Computed values

* YNi₂RhB [P4/mmm, no. 123]: r2SCAN energy above hull 94 meV/atom, cohesive energy 5.54 eV/atom, states at Fermi level 0.58 per eV per atom, unenhanced Sommerfeld coefficient 6.85 mJ/(mol K²), density 7.96 g/cm³
* Ti₃Nb₂Mo [P2₁/m, no. 11]: r2SCAN energy above hull 23 meV/atom, cohesive energy 5.45 eV/atom, states at Fermi level 1.07 per eV per atom, unenhanced Sommerfeld coefficient 15.12 mJ/(mol K²), density 6.93 g/cm³
* ZnInGa₄ [C2/m, no. 12]: r2SCAN energy above hull 95 meV/atom, cohesive energy 2.45 eV/atom, states at Fermi level 0.36 per eV per atom, unenhanced Sommerfeld coefficient 5.10 mJ/(mol K²), density 6.56 g/cm³
* La₃RuSn [P-1, no. 2]: r2SCAN energy above hull 56 meV/atom, cohesive energy 4.85 eV/atom, states at Fermi level 0.75 per eV per atom, unenhanced Sommerfeld coefficient 8.80 mJ/(mol K²), density 7.15 g/cm³, formation energy with spin-orbit coupling -0.575 eV/atom
* HfZrAuN [Cmcm, no. 63]: r2SCAN energy above hull 0.0 meV/atom, cohesive energy 6.38 eV/atom, states at Fermi level 0.28 per eV per atom, unenhanced Sommerfeld coefficient 2.68 mJ/(mol K²), density 12.67 g/cm³, formation energy with spin-orbit coupling -1.330 eV/atom
* K₅U₂Cl₁₂ [C2/m, no. 12]: r2SCAN+U energy above hull 45 meV/atom, states at Fermi level 0.58 per eV per atom, unenhanced Sommerfeld coefficient 26.2 mJ/(mol K²), density 3.34 g/cm³, states at Fermi level with spin-orbit coupling 0.58 per eV per atom
* Ti₆MoZn₅ [Cmmm, no. 65]: r2SCAN energy above hull 12 meV/atom, cohesive energy 3.66 eV/atom, states at Fermi level 0.81 per eV per atom, unenhanced Sommerfeld coefficient 22.9 mJ/(mol K²), density 6.40 g/cm³
* Ca₃LaAl₈ [P3m1, no. 156]: r2SCAN energy above hull 20 meV/atom, cohesive energy 3.63 eV/atom, states at Fermi level 0.48 per eV per atom, unenhanced Sommerfeld coefficient 13.7 mJ/(mol K²), density 3.05 g/cm³
* SrYNi₂Ge₄ [Amm2, no. 38]: r2SCAN energy above hull 20 meV/atom, cohesive energy 4.48 eV/atom, states at Fermi level 0.37 per eV per atom, unenhanced Sommerfeld coefficient 7.04 mJ/(mol K²), density 6.53 g/cm³
* Sr2Ni2Cu15 [R-3m]: r2SCAN energy above hull 46 meV/atom, cohesive energy 3.76 eV/atom, states at Fermi level 0.39 per eV per atom, unenhanced Sommerfeld coefficient 17.5 mJ/(mol K²), density 7.84 g/cm³
* Y₅Ru₂Te₂ [Cmce, no. 64]: r2SCAN+rVV10 energy above hull 20 meV/atom, cohesive energy 5.34 eV/atom, states at Fermi level 0.41 per eV per atom, unenhanced Sommerfeld coefficient 8.73 mJ/(mol K²), density 6.44 g/cm³, formation energy with spin-orbit coupling -0.875 eV/atom
* CaNi₂In₉ [P6/mmm, no. 191]: r2SCAN energy above hull 71 meV/atom, cohesive energy 2.93 eV/atom, states at Fermi level 0.44 per eV per atom, unenhanced Sommerfeld coefficient 12.4 mJ/(mol K²), density 7.08 g/cm³
* Cr₃Co₃B₈ [Pmm2, no. 25]: r2SCAN energy above hull 25 meV/atom, cohesive energy 5.61 eV/atom, states at Fermi level 0.38 per eV per atom, unenhanced Sommerfeld coefficient 12.6 mJ/(mol K²), density 6.51 g/cm³
* Nb₅Mo₄Pt [P4/mmm, no. 123]: r2SCAN energy above hull 47 meV/atom, cohesive energy 6.24 eV/atom, states at Fermi level 0.75 per eV per atom, unenhanced Sommerfeld coefficient 17.6 mJ/(mol K²), density 10.35 g/cm³, formation energy with spin-orbit coupling -0.207 eV/atom
* CaLaCu₂Si₂ [P-3m1, no. 164]: r2SCAN energy above hull 6 meV/atom, cohesive energy 4.42 eV/atom, states at Fermi level 0.34 per eV per atom, unenhanced Sommerfeld coefficient 4.80 mJ/(mol K²), density 4.84 g/cm³
* Ti3MoPt [Cmcm]: r2SCAN energy above hull 19 meV/atom, cohesive energy 5.64 eV/atom, states at Fermi level 0.62 per eV per atom, unenhanced Sommerfeld coefficient 7.25 mJ/(mol K²), density 9.26 g/cm³, formation energy with spin-orbit coupling -0.569 eV/atom